{"formula": "GaBAs2", "sg": "I-42d", "xc": "harmonic phonons (PBEsol, with r2SCAN's Born charges)", "PBEsol ω_upper/ω_lower of the first phonon gap (1 if gapless)": 1.92, "phonon zero-point energy (ZPE) with the PBEsol functional [meV/atom]": 53.6, "vibrational contribution to the entropy at T = 298 K from DFT-PBEsol [J/(mol K)]": 98.0, "constant-volume heat capacity at 298 K (PBEsol, harmonic approximation) [J/(mol K)]": 82.4}